Calculated properties

formula & space group & case & theory & remark & result \\
\hline
trigonal HfSeTe & P3m1 & (0001)-plane biaxial strain: +1% & r2SCAN+D3(BJ) & - & energy relative to the unstrained cell 1.793 meV/atom; mean in-plane stress, positive in tension 1.110 GPa \\
Be2SSe & I-42d & -3% biaxial strain in the (100) plane & PBEsol & doubtful & mean electron mass 0.35 m_e \\
monoclinic Cu2Pd4Zr3 & C2/m & - & r2SCAN & - & resistivity times mean free path along worst axis 32.7 ×10⁻¹⁶ Ω m² \\
2H-S2W & P6_3/mmc & titanium substitutional on tungsten & HSE06 & shallow levels aren't counted & highest stable charge 0 e; lowest stable charge -2 e \\